Q: What does r2SCAN+rVV10 give for Y₄SbTe₃ (space group Pm3̄m)?
A: The spin polarization of the current (negative for minority spin) is 0.00 %, the root-mean-square band velocity at EF is 7.58 10⁵ m/s, the lowest intraband plasma frequency over all polarization directions is 4.97 eV, the ρ × λ is 15.6 10⁻¹⁶ Ω m², the ρλ figure of merit along the optimum axis is 15.6 10⁻¹⁶ Ω m² and the ρλ along the worst axis is 15.6 10⁻¹⁶ Ω m².

Q: What does DFT-r2SCAN give for rutile-type TaO₂?
A: The spin polarization of the current (negative for minority spin) is 0.00 %, the lowest intraband plasma frequency over all polarization directions is 2.98 eV, the largest principal plasma frequency is 7.62 eV, the ρ × λ is 12.2 10⁻¹⁶ Ω m², the ρλ figure of merit along the optimum axis is 6.3 10⁻¹⁶ Ω m² and the ρλ along the worst axis is 22.7 10⁻¹⁶ Ω m².

Q: What does r2SCAN+rVV10 give for ZnIn5S8 (space group F-43m)?
A: The spin polarization of the current (negative for minority spin) is 0.00 %, the root-mean-square band velocity at EF is 6.17 10⁵ m/s, the lowest intraband plasma frequency over all polarization directions is 2.95 eV, the ρ × λ is 35.1 10⁻¹⁶ Ω m², the ρλ figure of merit along the optimum axis is 35.1 10⁻¹⁶ Ω m² and the ρλ along the worst axis is 35.1 10⁻¹⁶ Ω m².

Task: estimate the DFT-r2SCAN result for Zn₂PbN (space group P6₃/mmc).
Answer: spin polarization of the current (negative for minority spin) 0.00 %, lowest intraband plasma frequency over all polarization directions 2.96 eV, largest principal plasma frequency 6.64 eV, ρ × λ 14.2 10⁻¹⁶ Ω m², ρλ figure of merit along the optimum axis 11.1 10⁻¹⁶ Ω m² and ρλ along the worst axis 31.1 10⁻¹⁶ Ω m²